## Be3 N1 O2 Rb1 in Amm2, #38
r²SCAN+rVV10 results
cell volume V: 207.5 Å³
number of atoms in the cell: 14

## B2NAs in P-6m2
rVV10 results
unit cell volume: 55.77 Å³
number of formula units Z: 1
volume per atom: 13.94 Å³

## Al1 Ca6 Fe1 O2 in Fm-3m, #225
r²SCAN-L results
unit cell volume: 882.9 Å³
number of atoms in the cell: 40

## Al1 Ga2 In3 N3 Sb3 in P31m, #157
DFT-PBEsol results
volume of the conventional unit cell: 256.6 Å³
number of atoms in the cell: 12

## Bi1 Nb12 Sb3 in Fm-3, #202
DFT-PBEsol results
volume of the conventional unit cell (64 atoms): 1159 Å³

## Co4 Ge4 Ta1 in P21, #4
DFT (r2SCAN) results
conventional cell volume (Z = 4): 501.8 Å³
volume per atom: 13.94 Å³

## Al1 Bi3 Cu3 In1 in P1, #1
r²SCAN+rVV10 results
volume of the unit cell (80 atoms): 1758 Å³

## Ag2 Cs4 Te3 in I-4, #82
DFT (r2SCAN) results
unit cell volume: 1626 Å³
number of formula units Z: 4

## Ag2 Ge1 O4 Pb1 in P-3m1, #164
DFT (LDA) results
unit cell volume: 116.4 Å³
number of formula units Z: 1
volume per atom: 14.55 Å³

## LuYNi8B8 in P-4m2
DFT-PBE results
volume of the conventional unit cell: 177.1 Å³
number of atoms in the cell: 18
volume per atom: 9.840 Å³

## Mg3 Se4 Zn1 in Pm-3m, #221
DFT-PBEsol results
cell volume V (8 atoms): 158.2 Å³

## Mn3Pd5 in Cmmm
DFT-PBE results
unit cell volume: 238.6 Å³
number of formula units Z: 2

## C2 Cd1 K1 O6 in C2/c, #15
DFT (r2SCAN) results
cell volume V (Z = 4): 553.6 Å³
volume per atom: 13.84 Å³

## Zn16S15Br in I-43m
DFT (r2SCAN) results
cell volume V (Z = 2): 1287 Å³

## Cs2CuSnTeSe3 in Cm
hybrid DFT (HSE06) results
volume of the conventional unit cell (Z = 2): 557.2 Å³

## Mg2SnBr6 in P-31m
r²SCAN+rVV10 results
volume of the unit cell: 263.8 Å³
number of atoms in the cell: 9